First-principles data

Task: estimate the DFT-PBEsol result for V4InGaC2 (space group P-6m2).
Answer: unit cell volume 98.26 Å³ and number of atoms in the cell 8

Task: estimate the SCAN+rVV10 result for SnMoS2Se2 (space group P-6m2).
Answer: unit cell volume (6 atoms) 129.4 Å³

Q: What does DFT-PBEsol give for Pb3ZnSTe2Se (space group Pm)?
A: The unit cell volume is 236.1 Å³ and the number of formula units Z is 1.

Task: estimate the r2SCAN+D3 result for K2PtBr6 (space group P21/c).
Answer: unit cell volume 535.5 Å³ and number of formula units Z 2